Calculated properties

When a (0001)-oriented Co<sub>4</sub>Ni<sub>4</sub>IrCu<sub>3</sub> surface in P-3m1, #164 is calculated with RPBE, the DFT-RPBE adsorption energy E<sub>ads</sub> of C is 2.54 eV.